DFT results

Q: What does PBEsol+DMFT give for monoclinic CuRuCo4Ni4 (P2/m, No. 10)?
A: The electronic heat capacity coefficient γ is 128.3 mJ/(mol K²).

Task: estimate the PBEsol+DMFT result for orthorhombic TiWMoCo5 (Amm2, No. 38).
Answer: electronic heat capacity coefficient γ 31.928 mJ/(mol K²)